First-principles data

With DFT-r2SCAN, we obtain for Pd2Te3 (R-3) a modulus of rigidity (G) of 21.0 GPa, a Young's modulus of elasticity of 56.2 GPa, a transverse contraction ratio of 0.34, a density ρ of 8.06 g/cm³, a bulk modulus under hydrostatic loading of 54.8 GPa and a universal anisotropic index of 0.65.
Calculations on a slab cut parallel to the (001) plane of Pt6Cu5Sb (ca. 12 Å thick, in the ordered crystal's own setting, outermost Cu sites occupied by Au) with DFT-PBEsol yield an average nearest-neighbor distance ⟨d_NN⟩ of 2.624 Å, a thickness between the outermost atoms of 11.00 Å and a substituent–host nearest-neighbor distance in the film of 2.685 Å.